Calculated properties

## NiCu3Ga4Al4 (P-43m)
r²SCAN, from the optical spectrum results
conduction-electron plasma energy: 8.02 eV